Computed values

r2SCAN predicts that La2ZnAs4 [I-4m2, no. 119] has an average interband ε₂ between 800 and 2500 nm of 14.
TASK gives ordered TaAs0.5P0.5 [Imm2, no. 44] (superlattice, 1/1 stacking) a density of states within about 0.4 eV of the Fermi energy of 0.159 states/eV per atom.
r2SCAN predicts that Ba2LaRuO6 [P-1] (-0.5% biaxial strain in the (100) plane) (remark: not the ground state) has a computed energy gap of 0.98 eV.
r2SCAN gives ScCo [Pm-3m, no. 221] a formation energy from the elements of -0.32 eV atom⁻¹.